First-principles data

| compound | symmetry | system | method | remark | result |
|---|---|---|---|---|---|
| Zn2SeO3F2 | Pnma | - | r2SCAN | - | high-frequency dielectric constant 3.22; vibrational part of the static dielectric constant 5.89; refractive index 1.79; Δn 0.123; sub-bandgap reflectance 0.081; electronic polarizability 9.76 Å³ per formula unit |
| Ni2PtPd | P4/mmm | at the lattice parameters of FePtNi2 | HSE06 | - | softest optical mode frequency at q = 0 (negative if unstable) 122.3 1/cm |
| C10H10Br2O2 | Cc | - | r2SCAN+rVV10 | - | bulk-to-shear modulus ratio 2.58; longitudinal wave speed c_L 2.95 km/s; transverse elastic wave velocity v_t 1.49 km/s; average acoustic velocity 1.68 km/s; Debye characteristic temperature 226 K; minimum lattice contribution to the thermal conductivity 0.68 W m⁻¹ K⁻¹ |
| Ba2Ir3AuSn4 | P-4m2 | - | r2SCAN | - | average net Bader charge per Ba atom 1.30 e; average net Bader charge per Ir atom -1.25 e; average net Bader charge per Au atom -0.79 e; average net Bader charge per Sn atom 0.49 e |
| NbY in contact with amorphous zirconia | - | - | r2SCAN with HSE06 band edges | a learned potential made the glass; doubtful | hole barrier height 4.301 eV |
| InGa3Al2As6 | P1 | Sn substituting for In, 1 in 4 | HSE06 | - | computed largest eigenvalue gap in the neighborhood of the Fermi level 1.173 eV; computed HOMO-LUMO gap 0.000 eV |
| Sc3Ge | P4_2/n | - | r2SCAN | - | inverse volume compressibility 76.2 GPa |
| PtIrW2 | Pmm2 | - | r2SCAN | - | number of electrons in occupied 5d states per W atom 5.0; tungsten 5d band centre (filled states only, Fermi level at zero) -3.06 eV; number of electrons in occupied 5d states per Ir atom 7.8; iridium 5d band centre (filled states only, Fermi level at zero) -3.61 eV; number of electrons in occupied 5d states per Pt atom 8.7; platinum 5d band centre (filled states only, Fermi level at zero) -4.76 eV |
| L10 FePt | P4/mmm | - | PBEsol+DMFT | - | maximum dynamically screened moment of a d shell in the paramagnetic state 2.662 μ_B; largest instantaneous d-electron local moment 2.866 μ_B |
| MnCaSbO6 | P-31c | at 600 kelvin | r2SCAN+U | - | cutoff frequency for 50% of the phonon heat transport 66 1/cm; cutoff frequency for 90% of the phonon heat transport 152 1/cm |
| CaNa5H7 | Cmcm | - | r2SCAN | - | V_zz(Ca) -2.52 ×10²¹ V/m²; quadrupole asymmetry parameter for calcium 0.37; magnitude of the Ca quadrupole coupling constant 2.48 MHz; highest ν_NQR(Ca) 0.525 MHz |
| Al3Ir2NiY3 | P-62m | - | r2SCAN | - | imaginary part of the interband dielectric function at 3 eV 16; imaginary part of the interband dielectric function at 5 eV 6.9 |
| C14H12O6S3 | C2/c | - | r2SCAN+rVV10 | - | number of electrons in occupied 3p states per S atom 3.0; band center ε_3p − E_VBM of occupied S states -4.70 eV |
| Rb3Tb3ZrS8 | R-3m | - | HSE06 | 4f levels left out | computed E_g 2.72 eV |
| Zn3Cd3S5Se | P3m1 | - | PBEsol | - | softest optical mode frequency at q = 0 (negative if unstable) 28.70 1/cm |
| In3Y2N5 | R3m | - | r2SCAN | - | crystallographic density D_x 6.39 g/cc; decomposition energy (negative if stable) 68 meV atom⁻¹; cohesive energy 4.71 eV/atom; DOS at E_F 0.14 per eV per atom |
| BiSn3Zn4Sr2 | P-4m2 | - | r2SCAN | - | L* value 81; CIE 1976 a* coordinate 0.00; b* (CIELAB color) 0.00; chroma C* 0.00 |
| GdPS | Pnma | at 600 kelvin | r2SCAN | - | median group speed of heat-carrying modes in the direction of best heat conduction 2.0 km/s; median lifetime of heat-carrying phonons along the direction of highest thermal conductivity 6.0 ps |
| IrB | I4_1md | - | r2SCAN | doubtful | Drude plasma frequency for light polarized in the basal plane 3.259 eV |
| Al3YN4 | Cm | Ni_i center | DD-RSH-CAM | further charges may be stable | 0–0 transition energy for hole capture starting from charge state +1 2.35 eV |
| Cu2Ba2O3 | C2/m | - | r2SCAN | - | hole eff. mass (14° from c) 3.6 mₑ; b-axis hole effective mass 8.1 mₑ; m_h* (14° from a*) 15 mₑ |
| CoFeV2 | Fm-3m | - | r2SCAN+rVV10 | - | crystallographic density D_x 7.58 g/cc; decomposition energy (negative if stable) 114 meV atom⁻¹; cohesive energy 5.00 eV/atom; DOS at E_F 0.87 per eV per atom |
| AgPd2Y3 | Cmmm | - | r2SCAN | - | imaginary part of the interband dielectric function at 3 eV 5.0; imaginary part of the interband dielectric function at 5 eV 8.8 |
| amorphous Ga40O60 (at.%) | - | F_O center, avg. over sites | HSE06 | this method failed its lab check; a learned potential made the glass; only 2 of 6 sites gave a value | (+1/0) thermodynamic transition level above the valence band edge 4.34 eV; donor ionization energy (+1/0) -0.51 eV; acceptor ionization energy (0/-1) 3.24 eV; (0/-1) thermodynamic transition level below the conduction band edge 0.59 eV |